Formula  Space group  Theory  Remark  Result
TiNbO4  C2/c  r²SCAN+U  -  conventional cell volume (Z = 4) 252.7 Å³
AgNaO  #129  DFT-LDA  -  unit cell volume (Z = 2) 82.88 Å³
Ba<sub>3</sub>In<sub>4</sub>O<sub>9</sub>  #148  MACE-MPA-0+D3(BJ) (machine-learned potential)  -  unit-cell volume (hexagonal axes) 756.0 Å³; number of atoms in the cell 48
O<sub>8</sub>TiZr<sub>3</sub>  #38  SevenNet-0 (machine-learned potential)  -  unit cell volume (24 atoms) 273.3 Å³
SSeZn<sub>2</sub>  #156  PBE+SOC  -  volume of the conventional unit cell 87.36 Å³; number of formula units Z 1
dhcp Au  -  EAM (force field)  -  conventional cell volume (4 atoms) 68.03 Å³
Cu<sub>2</sub>O<sub>4</sub>S  #70  r²SCAN+rVV10  -  volume of the conventional unit cell (56 atoms) 679.3 Å³
Al<sub>2</sub>AsGa<sub>3</sub>Sb<sub>4</sub>  #160  DFT (PBE)  -  volume of the conventional unit cell (hexagonal axes, 30 atoms) 864.6 Å³
Li2CO3  P63/m  revPBE+D3  -  unit cell volume 107.9 Å³; number of atoms in the cell 12
Pb<sub>4</sub>SSe<sub>3</sub>  #25  GFN1-xTB (tight binding)  -  volume of the unit cell (8 atoms) 204.5 Å³
Ag<sub>3</sub>CsSe<sub>2</sub>  #12  HSE06 hybrid DFT  -  unit cell volume (24 atoms) 648.5 Å³; volume per atom 27.02 Å³
Ga<sub>16</sub>Pd<sub>7</sub>Sc<sub>6</sub>  #225  r2SCAN meta-GGA  -  cell volume 1929 Å³; number of formula units Z 4; volume per atom 16.63 Å³
AlN<sub>4</sub>Sc<sub>3</sub>  #139  HSE06 hybrid DFT  -  unit cell volume 170.2 Å³; number of formula units Z 2; volume per atom 10.63 Å³
HgI<sub>4</sub>Zn  #11  HSE06+D3  -  conventional cell volume (12 atoms) 439.9 Å³
LuCuNO  P4/mmm  DFT (PBEsol)  -  cell volume (4 atoms) 45.69 Å³
Ag<sub>2</sub>AlInSc<sub>4</sub>  #166  DFT (PBEsol)  -  volume of the unit cell (hexagonal axes) 481.5 Å³; number of formula units Z 3
LiCr3O8  Pnnm  r²SCAN+U  -  volume of the conventional unit cell 279.1 Å³; number of formula units Z 2
CdZnHg2STe3  Amm2  HISS  -  cell volume (16 atoms) 489.0 Å³
BaCr10O15  Cmce  r²SCAN+U  -  unit-cell volume (Z = 4) 1106 Å³
InSe<sub>4</sub>Ta  #13  vdW-DF3-opt1  -  unit-cell volume (12 atoms) 293.0 Å³
AuMgSc<sub>2</sub>  #123  r2SCAN meta-GGA  -  conventional cell volume (Z = 1) 81.36 Å³
Ag<sub>2</sub>Cu<sub>9</sub>Ni<sub>3</sub>Pt  #8  r2SCAN meta-GGA  doubtful  volume of the conventional unit cell (Z = 2) 374.0 Å³
WCoP  P-62m  DFT (PBE)  -  volume of the unit cell 110.4 Å³; number of formula units Z 3
TlZnCl3  Cmcm  r²SCAN+rVV10  -  volume of the unit cell (20 atoms) 463.2 Å³; volume per atom 23.16 Å³
Cl<sub>5</sub>Fe<sub>3</sub>HO  #157  r²SCAN+rVV10  -  unit cell volume 180.2 Å³; number of formula units Z 1; volume per atom 18.02 Å³
Nb3WO8  C2/m  DFT (PBEsol)  -  conventional cell volume (Z = 2) 275.6 Å³; volume per atom 11.48 Å³
Zn2MoO4(SeO3)  P21  MS2  -  unit-cell volume (Z = 2) 306.0 Å³; volume per atom 13.91 Å³
Fe<sub>4</sub>HfPd  #216  r2SCAN meta-GGA  -  unit-cell volume 328.6 Å³; number of atoms in the cell 24
AsCu<sub>3</sub>SSe<sub>3</sub>  #160  DFT (PBEsol)  -  volume of the conventional unit cell (hexagonal axes) 454.3 Å³; number of atoms in the cell 24
SnPb3S4  Pm-3m  PET-OMAD-S (machine-learned potential)  -  unit cell volume 201.8 Å³; number of formula units Z 1; volume per atom 25.22 Å³
C4H9Sb7  P21/m  r²SCAN+D3(BJ)  doubtful: the cells may differ in a second way, such as a distortion that only some of them made, so their differences needn't come from the stated change  unit cell volume 732.4 Å³; number of atoms in the cell 40
Cl<sub>3</sub>TlV  #194  r²SCAN+U  -  cell volume (10 atoms) 253.2 Å³; volume per atom 25.32 Å³